{"compound": "tetragonal Ag9Li", "space_group": "P4/mmm, tetragonal", "method": "GGA-PBEsol", "min. optical phonon freq. at Γ (imag. as negative) [1/cm]": 31.98}